1. In6I5Br (C2/m): r²SCAN+rVV10 calculated band-gap energy 1.0 eV